crystal, space group, theory, remark, result
monoclinic Ti2VC2N, C2/m, PBEsol, doubtful: it relaxed to a cell whose proportions differ from the given one's by over 8%, unit cell volume (12 atoms) 111.7 Å³
rhombohedral Ba2Ni2In, R-3m, PET-OMat-S (machine-learned potential), -, "unit cell volume (hexagonal axes, 15 atoms) 503.7 Å³; volume per atom 33.58 Å³"
rhombohedral CsCrTe2, R3m, WC, -, unit-cell volume (hexagonal axes) 372.2 Å³; number of atoms in the cell 12
orthorhombic Fe5Ni6Ge, Immm, PBEsol, -, unit-cell volume (Z = 2) 261.8 Å³; volume per atom 10.91 Å³